Simulation summary

Crystal	Symmetry	Functional	Result
Gd3GaO	Pm-3m	MACE-MPA-0 (machine-learned potential)	volume of the unit cell 110.2 Å³; number of formula units Z 1
Sb4Ta5	I4/m, #87	r2SCAN	unit cell volume (18 atoms) 379.3 Å³; volume per atom 21.07 Å³
BiO6Pb2Ta	I4/m, #87	LDA	unit cell volume (Z = 2) 289.6 Å³
Ca2PbSnO6	P4/mmm	SevenNet-l3i5 (machine-learned potential)	cell volume 143.8 Å³; number of formula units Z 1
Br6KLiPu	P-31c, #163	r²SCAN+U	unit cell volume (Z = 2) 631.6 Å³
Al2C2La	P-3m1, #164	vdW-DF-cx	unit-cell volume 69.43 Å³; number of atoms in the cell 5; volume per atom 13.89 Å³
Hf2ZrCu	P4/mmm	PBEsol	conventional cell volume 76.28 Å³; number of atoms in the cell 4; volume per atom 19.07 Å³
Nb3WO8	P2/m	PBEsol	cell volume V (Z = 1) 137.8 Å³